Computed values

Li2EuSiO4 in I-42m; r2SCAN meta-GGA; mean Bader basin volume (Li): 3.1 Å³; mean Bader basin volume (Eu): 17.7 Å³; mean Bader basin volume (Si): 2.8 Å³; mean Bader basin volume (O): 15.4 Å³
RbAg2MnBr6 in P1; r²SCAN+U+rVV10; mean Bader basin volume (Rb): 28.6 Å³; mean Bader basin volume (Ag): 19.5 Å³; mean Bader basin volume (Mn): 14.3 Å³; mean Bader basin volume (Br): 35.7 Å³
Sc3Ir2 in P-3m1; r2SCAN meta-GGA; mean Bader basin volume (Sc): 11.4 Å³; mean Bader basin volume (Ir): 31.6 Å³
Ca2IrZn3Ga4 in P-4m2; r2SCAN meta-GGA; mean Bader basin volume (Ca): 14.1 Å³; mean Bader basin volume (Ir): 25.6 Å³; mean Bader basin volume (Zn): 18.0 Å³; mean Bader basin volume (Ga): 19.3 Å³
Ru3Pt in P-6m2; r2SCAN meta-GGA; mean Bader basin volume (Ru): 13.4 Å³; mean Bader basin volume (Pt): 15.6 Å³
Hf4Fe3Ir in Pmmm; r2SCAN meta-GGA; mean Bader basin volume (Hf): 13.6 Å³; mean Bader basin volume (Fe): 17.0 Å³; mean Bader basin volume (Ir): 23.1 Å³
PbCdIn2I6 in R3; r²SCAN+rVV10; mean Bader basin volume (Pb): 26.5 Å³; mean Bader basin volume (Cd): 18.8 Å³; mean Bader basin volume (In): 34.7 Å³; mean Bader basin volume (I): 49.8 Å³
PtZnSi in Pnma; r2SCAN meta-GGA; mean Bader basin volume (Pt): 21.6 Å³; mean Bader basin volume (Zn): 11.7 Å³; mean Bader basin volume (Si): 11.2 Å³